According to HSEsol, thallium indium sulfide-III (P6$_3$/mmc, No. 194) has a unit cell volume (8 atoms) of 185.8 Å³.
At the GFN1-xTB (tight binding) level, Ti$_3$HfCN$_3$ (P4mm, No. 99) shows a unit cell volume of 77.61 Å³ and a number of atoms in the cell of 8.
At the r²SCAN level, Ba$_4$Mn$_2$TaSbO$_{11}$F (I4$_1$md, No. 109) shows a unit cell volume of 1100 Å³ and a number of atoms in the cell of 80.
At the GFN1-xTB (tight binding) level, In$_5$P$_3$As$_2$ (R3m, No. 160) shows a unit cell volume (hexagonal axes, 30 atoms) of 813.7 Å³.
According to PET-OMAD-S (machine-learned potential), TiAu$_2$Zn (Fm-3m, No. 225) has a unit cell volume (16 atoms) of 253.2 Å³ and a volume per atom of 15.83 Å³.
At the PBE level, SnSi2O6 (C222) shows a unit cell volume (Z = 2) of 297.8 Å³.
At the PBEsol level, PdNiCuIn (P-1, No. 2) shows a unit cell volume of 55.56 Å³, a number of atoms in the cell of 4 and a volume per atom of 13.89 Å³.
According to r2SCAN+rVV10, Na$_6$Bi$_2$O (C2/m, No. 12) has a unit cell volume (Z = 2) of 443.2 Å³.